compound; symmetry; system; method; remark; result
LiGeBO₄; I4̄; Mn_Li defect; r2SCAN with HSE06 band edges; further charges may be stable; "(+1/+2) CTL above the VBM 1.51 eV; (+1/+2) CTL below the CBM 5.28 eV; (-1/+1) CTL above the VBM 5.15 eV; (-1/+1) CTL below the CBM 1.63 eV"
Ba3P6O6N8; P-3; C on O's site; hybrid DFT (HSE06); further charges may be stable; "(+3/+4) CTL above the VBM 0.02 eV; (+3/+4) CTL below the CBM 6.00 eV; (+2/+3) CTL above the VBM 0.29 eV; (+2/+3) CTL below the CBM 5.73 eV; (+1/+2) CTL above the VBM 0.87 eV; (+1/+2) CTL below the CBM 5.16 eV"
CdZnSe2; I-42d; interstitial Se; hybrid DFT (HSE06); -; "(+1/+2) CTL above the VBM 0.28 eV; (+1/+2) CTL below the CBM 1.63 eV; (0/+1) CTL above the VBM 0.40 eV; (0/+1) CTL below the CBM 1.51 eV"
Ga₂Si₂O₇; P2₁/c; V_Ga defect; r2SCAN with HSE06 band edges; -; "(+1/+2) CTL above the VBM 1.07 eV; (+1/+2) CTL below the CBM 4.76 eV; (-3/-2) CTL above the VBM 3.27 eV; (-3/-2) CTL below the CBM 2.56 eV"
ZnIn2TeSe3; P1; Ni on Zn's site; hybrid DFT (HSE06); -; "(-1/0) CTL above the VBM 1.39 eV; (-1/0) CTL below the CBM 0.26 eV"
CsTbZnSe₃; Cmcm; N_Se defect, 4c (0, 0.95, 0.25); hybrid DFT (HSE06); "further charges may be stable; 4f levels left out"; "(-1/0) CTL above the VBM 0.32 eV; (-1/0) CTL below the CBM 2.66 eV"
NbO(AsO4); P4/n; As vacancy; r2SCAN with HSE06 band edges; further charges may be stable; "(-2/-1) CTL above the VBM 2.84 eV; (-2/-1) CTL below the CBM 1.99 eV; (-3/-2) CTL above the VBM 2.85 eV; (-3/-2) CTL below the CBM 1.98 eV; (-5/-3) CTL above the VBM 3.11 eV; (-5/-3) CTL below the CBM 1.73 eV"
InP; -; (Cd_In–V_In) defect complex; DFT (r2SCAN); "Cd_In–v_In can rearrange into a lower defect; at or just beyond a band edge in HSE06"; (-4/-3) CTL above the VBM 1.19 eV
α-quartz SiO₂; -; (C_Si–V_Si) defect complex; DFT (r2SCAN); "the host may rearrange around C_Si–v_Si(-1); C_Si–v_Si(-2) has rearranged away from the named sites; the host may rearrange around C_Si–v_Si(-2); C_Si–v_Si(-2) may not be converged; C_Si–v_Si can rearrange into a lower defect"; (-2/-1) CTL above the VBM 3.10 eV
stannite CuZn₂InSe₄; -; F_Se defect; r2SCAN with HSE06 band edges; -; "(-1/+1) CTL above the VBM 1.13 eV; (-1/+1) CTL below the CBM 0.30 eV"
C4H6AgN3; I-42d; H vacancy, site 16e at 0.06 0.62 0.63; hybrid DFT (HSE06); -; "(-1/0) CTL above the VBM 2.78 eV; (-1/0) CTL below the CBM 1.49 eV"
B-Ta2O5; C2/c; Cl on O's site, site 4e at 0 0.1 0.25; r2SCAN with HSE06 band edges; further charges may be stable; "(0/+1) CTL above the VBM 4.28 eV; (0/+1) CTL below the CBM 0.41 eV"
CaGa₂Se₄; Fddd; Mg_Ga defect, 32h site at (0.08, 0.3, 0.25); r2SCAN with HSE06 band edges; further charges may be stable; "(-1/0) CTL above the VBM 0.46 eV; (-1/0) CTL below the CBM 2.57 eV"
beta-Ga₂O₃; C2/m; (N_O–Ti_Ga) defect complex; DFT (r2SCAN); "N_O–Ti_Ga(+5) may not be converged; N_O–Ti_Ga(+4) may not be converged; the host may rearrange around N_O–Ti_Ga(+5)"; (+4/+5) CTL above the VBM -0.38 eV
4H-SiC; -; (Ga_Si–Cᵢ) defect complex; hybrid DFT (HSE06); -; "(0/+1) CTL above the VBM 1.57 eV; (0/+1) CTL below the CBM 1.57 eV; (-1/0) CTL above the VBM 2.04 eV; (-1/0) CTL below the CBM 1.10 eV"
Cu₄SnP₁₀; R3m; Hᵢ defect; DD-RSH-CAM; -; "(0/+1) CTL above the VBM 0.97 eV; (0/+1) CTL below the CBM 0.01 eV"
Pb₂SmAl₃O₈; Pn3̄m; V_O defect, reduced coordinates (0.14, 0.14, 0.14), position 8e; DD-RSH-CAM; "The perfect crystal gains by a distortion that a defect or a carrier set off in another calculation, so it is probably unstable at 0 K, and these numbers are for the undistorted form; 4f levels left out"; "(+1/+2) CTL above the VBM 2.58 eV; (+1/+2) CTL below the CBM 2.68 eV; (0/+1) CTL above the VBM 3.09 eV; (0/+1) CTL below the CBM 2.16 eV; (-1/0) CTL above the VBM 4.71 eV; (-1/0) CTL below the CBM 0.55 eV"
amorphous InGaZnO4; -; W on Ga's site, mean over sites; DFT (r2SCAN); "the same calculation in HSE06 failed its lab check; a learned potential made the glass"; "(+2/+3) CTL above the VBM 1.90 eV; (+1/+3) CTL above the VBM 1.74 eV"
Ga3AlSb4; P-43m; Mg on Ga's site; r2SCAN+rVV10 with HSE06 band edges; -; "(-1/0) CTL above the VBM 0.02 eV; (-1/0) CTL below the CBM 1.04 eV"
ZnAlON; Pmc2₁; C_N defect; DD-RSH-CAM; -; "(0/+1) CTL above the VBM 1.41 eV; (0/+1) CTL below the CBM 3.05 eV; (-1/0) CTL above the VBM 2.41 eV; (-1/0) CTL below the CBM 2.05 eV"
CaMgP₂O₇; P1̄; Cl_O defect, Wyckoff site 2i, x = 0.37, y = 0.1, z = 0.66; hybrid DFT (HSE06); -; "(-1/+1) CTL above the VBM 4.53 eV; (-1/+1) CTL below the CBM 2.68 eV"
K₄Ru₂OCl₁₀; I4/mmm; F_O defect; r2SCAN+rVV10 with HSE06 band edges; -; "(0/+1) CTL above the VBM 1.18 eV; (0/+1) CTL below the CBM 0.38 eV"
ordered inverse spinel Zn₂TiO₄; -; V_Ti defect; r2SCAN with HSE06 band edges; further charges may be stable; "(-3/-2) CTL above the VBM 1.81 eV; (-3/-2) CTL below the CBM 2.35 eV; (-4/-3) CTL above the VBM 2.16 eV; (-4/-3) CTL below the CBM 2.00 eV"
Li3NbO4; I-43m; Nb on Li's site; DD-RSH-CAM; -; "(+3/+4) CTL above the VBM 4.04 eV; (+3/+4) CTL below the CBM 3.33 eV; (+2/+3) CTL above the VBM 4.23 eV; (+2/+3) CTL below the CBM 3.14 eV; (+1/+2) CTL above the VBM 4.97 eV; (+1/+2) CTL below the CBM 2.40 eV"
monoclinic HfO2; P21/c; Ba on Hf's site next to Ta on Hf's site; hybrid DFT (HSE06); -; "(-2/-1) CTL above the VBM 4.97 eV; (-2/-1) CTL below the CBM 0.71 eV; (-3/-2) CTL above the VBM 5.62 eV; (-3/-2) CTL below the CBM 0.07 eV"
Sr₆YRh(BO₃)₆; R3̄; Li_Sr defect; r2SCAN with HSE06 band edges; further charges may be stable; "(-1/0) CTL above the VBM 1.42 eV; (-1/0) CTL below the CBM 2.98 eV"
CuAlTeS; Cc; Hᵢ defect; hybrid DFT (HSE06); -; "(-1/+1) CTL above the VBM 0.86 eV; (-1/+1) CTL below the CBM 1.62 eV"
Sr₂MgH₆; P3̄m1; Mg_Sr defect; r2SCAN with HSE06 band edges; -; "(0/+2) CTL above the VBM 1.05 eV; (0/+2) CTL below the CBM 2.67 eV; (-1/0) CTL above the VBM 3.36 eV; (-1/0) CTL below the CBM 0.37 eV; (-2/-1) CTL above the VBM 3.37 eV; (-2/-1) CTL below the CBM 0.35 eV"
ZnInAlO₄; Cmcm; Si_Al defect; hybrid DFT (HSE06); -; "(0/+1) CTL above the VBM 3.30 eV; (0/+1) CTL below the CBM 0.03 eV"
GaAl₂N₃; Cm; Si_Al defect, Wyck. 2a, frac. coords. 0.67 0 0.33; hybrid DFT (HSE06); -; "(0/+1) CTL above the VBM 4.63 eV; (0/+1) CTL below the CBM 0.05 eV"
CaAlTaO5; C2/c; Mn on Ta's site; r2SCAN with HSE06 band edges; -; "(-3/-2) CTL above the VBM 4.62 eV; (-3/-2) CTL below the CBM 0.92 eV"
sillimanite (Al₂SiO₅); Pnma; Al_Si defect; hybrid DFT (HSE06); -; "(-1/0) CTL above the VBM 1.50 eV; (-1/0) CTL below the CBM 5.57 eV"